PET-OMat-S (machine-learned potential) predicts that intermetallic PtNi₅ [Cmmm, No. 65] has a lowest zone-center optical phonon frequency (negative if imaginary) of 135.2 cm⁻¹.
DFT-r2SCAN gives LaP₇ (lanthanum phosphide) [P2₁/c, No. 14] a second-order elastic constant C44 of 41.9 GPa, a second-order elastic constant C55 of 45.7 GPa, a second-order elastic constant C66 of 43.0 GPa, a second-order elastic constant C15 of 3.0 GPa, a second-order elastic constant C25 of -5.3 GPa and a second-order elastic constant C35 of 1.2 GPa.
DFT-r2SCAN gives La₆AuGe₂ (lanthanum gold germanide) [Immm, No. 71] a saturation magnetic polarisation Js of 0.012 T and a spin polarization of the density of states at the Fermi level of -14 %.
r2SCAN+rVV10 predicts that CuI (2L) has a work of separation W_sep of 0.251 J m-2, an interlayer shear force constant per unit area of 9.2 GPa/nm and a z_min(upper-layer nuclei) − z_max(lower-layer nuclei) of 3.395 angstrom.
DFT-HSE06 gives Zn₂Ba₂SbAsF₂ [P4mm, No. 99] an ε∞ of 7.36, a n of 2.71, a Δn of 0.751, a normal-incidence reflectivity from ε∞ of 0.213 and an electronic contribution to the polarizability of 29.6 Å³ per formula unit.
DFT-HSE06 gives CsH5P2O8 [P-1] a calculated E_gap of 7.66 eV.
r2SCAN + spin-orbit coupling gives holes in Cu2O [Fd-3m] (remark: The undoped crystal's own electrons and holes change the coefficient by 10 μV/K or more up to 10¹⁸ per cm³ at 900 K, and the second set's often at heavier doping and lower temperature too. Those values hang on the gap, and on giving electrons and holes the same relaxation time. r2SCAN usually makes a gap too narrow. HSE06 gives these bands a gap of 2.55 eV) a thermopower S with 1e+18 carriers/cm³ at 900 K of 735 uV/K, a thermopower S with 1e+19 carriers/cm³ at 900 K of 576 uV/K, a thermopower S with 1e+20 carriers/cm³ at 900 K of 381 uV/K and a thermopower S with 1e+21 carriers/cm³ at 900 K of 203 uV/K.
DFT-r2SCAN gives intermetallic Rh₈In [I4/mmm, No. 139] a mean Bader atomic volume of rhodium of 14.5 Å³ and a mean Bader atomic volume of indium of 13.6 Å³.
r2SCAN+rVV10 shifted to the HSE06 gap gives rock-salt lead telluride a refractive index n (λ → ∞) of 4.70, an ε∞ of 22.1, a RI at 589 nm of 8.18, a direct optical absorption onset E_onset at 1 μm⁻¹ of 1.37 eV, a calculated absorption onset relative to the band gap of 0.22 eV and a direct optical absorption onset E_onset at 10 μm⁻¹ of 1.67 eV. In experiments on it, the refractive index is 5.5 (infrared, over 3.5-40 um) and the electronic permittivity is 32.8 (NaCl type, 300 K).
GAM gives PbGeS₂ [P4/mmm, No. 123] an elastic modulus C33 of 107.1 GPa, an elastic modulus C44 of 25.46 GPa, a Poisson's ratio νH in the Hill approximation of 0.232, a vL (polycrystal) of 4.037 km s⁻¹, a polycrystalline transverse sound velocity of 2.385 km s⁻¹ and a ΘD (elastic) of 266.7 K.
DFT-r2SCAN predicts that NaLiO [Pnma] has a G-modulus of 45 GPa and an E-modulus of 109 GPa.
DFT-r2SCAN gives Mg2Pd5ZnSi2 [P4/mbm] a R(450 nm) of 44 %, a R(550 nm) of 51 %, a R(633 nm) of 60 % and a R(650 nm) of 62 %.
r2SCAN shifted to the HSE06 gap + spin-orbit coupling gives FrRbSb₃ (francium rubidium antimonide) [Fmmm, No. 69] a refractive index n (λ → ∞) of 3.36, an ε∞ of 11.3, a RI at 589 nm of 2.91, a birefringence in the long-wavelength limit of 1.789, a birefringence (λ = 589 nm) of 1.279 and a direct optical absorption onset E_onset at 1 μm⁻¹ of 0.39 eV.
DFT-r2SCAN predicts that GaSc₄SiC₂ [P-6m2, No. 187] has a bulk modulus K of 101 GPa.
DFT-r2SCAN predicts that ZrMnGe (zirconium manganese germanide) [P-62m, No. 189] has a mean atomic spin moment of manganese including its induced spin density of 2.87 μ_B.
DFT-r2SCAN gives ordered ZnTe₀.₅S₀.₅ [I-42d, No. 122] a density of 5.09 g cm⁻³, an energy relative to the most stable decomposition products of 39 meV per atom and a crystal binding energy relative to isolated atoms of 2.78 eV atom⁻¹.